At the r2SCAN level, LiCoC4O4 [P-43m] shows a conventional cell volume of 171.9 Å³ and a number of formula units Z of 1.
At the r2SCAN level, Hf<sub>2</sub>SnO<sub>6</sub> [P2/c] shows a cell volume of 411.1 Å³, a number of atoms in the cell of 36 and a volume per atom of 11.42 Å³.
At the SevenNet-l3i5 (machine-learned potential) level, VAu4 [I4/m] shows a cell volume V of 173.5 Å³, a number of atoms in the cell of 10 and a volume per atom of 17.35 Å³.
At the PBE level, body-centered cubic Ti shows a unit cell volume (2 atoms) of 34.50 Å³.
At the SevenNet-0 (machine-learned potential) level, BaRuIrGe<sub>2</sub> [I-4m2] shows a unit-cell volume (Z = 2) of 217.6 Å³.
According to LAK, YNiC2 [Amm2] has a cell volume (8 atoms) of 99.92 Å³.
According to SevenNet-l3i5 (machine-learned potential), FeNiB<sub>2</sub> [Amm2] has a unit-cell volume of 65.30 Å³ and a number of formula units Z of 2.
According to PBEsol, MoP2 [P6/mmm] has a volume of the unit cell of 40.58 Å³ and a number of formula units Z of 1.